Crystal; Symmetry; System; Method; Remark; Result; experimental value
AuPS2; Pm; -; DD-r2SCANH; -; calculated band gap 1.66 eV; -
Ce2Zn6Ge3; P-62m; -; r²SCAN; -; "nearest neighbours (Zn–Zn) 2.49 Å; nearest neighbours (Zn–Ge) 2.52 Å; nearest neighbours (Ce–Ge) 3.14 Å"; -
Ca3ScNSb2; Immm; uniaxially strained by -0.5% along [010]; r²SCAN; -; volume 24.3 Å³ per atom; -
NaTa3N5; Cmcm; -; HSE06 + SOC; -; "undoped conductivity over relaxation time (a, 300 K) 160 ×10¹⁸ per Ω m s; undoped conductivity over relaxation time (a, 600 K) 150 ×10¹⁸ per Ω m s; undoped conductivity over relaxation time (a, 900 K) 150 ×10¹⁸ per Ω m s; undoped conductivity over relaxation time (b, 300 K) 140 ×10¹⁸ per Ω m s; undoped conductivity over relaxation time (b, 600 K) 140 ×10¹⁸ per Ω m s; undoped conductivity over relaxation time (b, 900 K) 130 ×10¹⁸ per Ω m s"; -
glassy 72.4In2O3–27.6SiO2 (mol%); -; -; r2SCAN+rVV10; a learned potential made the glass; "mean Born charge (In) 3.25 e; mean Born charge (O) -2.06 e; mean Born charge (Si) 3.27 e"; -
NaCl-type potassium hydride; -; K interstitial; r2SCAN with HSE06 band edges; -; "transition level above valence band (+1/0) 4.36 eV; transition level below conduction band (+1/0) 0.14 eV"; -
Ba3N2; R-3c; -; r2SCAN+rVV10; -; "density 5.63 g/cm³; energy above competing phases 111 meV/atom; cohesive energy 3.82 eV/atom"; Ba3N2 (phase not stated): density = 4.783 g/cm³ (298 K)
CaPb3OSe3; P4/mmm; (221) surface; r2SCAN+rVV10; -; surface energy 0.18 J/m²; -
Sc5Pd4In; P4/mmm; -; r²SCAN; -; volume 18.8 Å³ per atom; -
Mo3Rh2Pt; P3m1; -; SevenNet-l3i5 (machine-learned potential); -; lowest optical phonon at the zone centre (negative if imaginary) 42.01 cm⁻¹; -
NaLi3S4; C222; -; vdW-DF3-opt1; -; volume 22.3 Å³ per atom; -
scandium tellurate (Sc2TeO6); P42/mnm; antisite Sc on the Te sublattice; r2SCAN with HSE06 band edges; -; "unpaired electrons (charge 0) 1; unpaired electrons (charge -1) 0.00; unpaired electrons (charge -2) 1; unpaired electrons (charge -3) 0.00"; -
Ba6Au2Zn; Fmmm; -; r2SCAN+rVV10; -; states at Fermi level with spin-orbit coupling 0.95 per eV per atom; -
barium tungsten oxide-II; -; -; r²SCAN; -; formation energy -2.84 eV per atom; BaWO4 (I41/a): formation enthalpy = -1703 kJ/mol (298 K)
YScCu; -; slab cut parallel to the (110) plane, ≈12-Å-thick layer with the outermost Cu substituted by Pd, indices in the ordered crystal's lattice basis; r²SCAN; -; net magnetic moment 0.14 μB per atom; -
SNAS (Sr3Al3NbSi2O14); -; -; HSE; -; "lattice thermal conductivity along a at 300 K by the Boltzmann equation in HSE06 2.16 W/(m K); lattice thermal conductivity along b at 300 K by the Boltzmann equation in HSE06 2.16 W/(m K); lattice thermal conductivity along c at 300 K by the Boltzmann equation in HSE06 3.14 W/(m K); free path beyond which half of the heat is carried at 300 K by the Boltzmann equation in HSE06 14.9 nm; mean lattice thermal conductivity with one isotope of each element at 300 K by the Boltzmann equation in HSE06 2.51 W/(m K); share of the heat-carrying phonons' scattering that is by four-phonon collisions at 300 K by the Boltzmann equation in HSE06 14.7 %"; -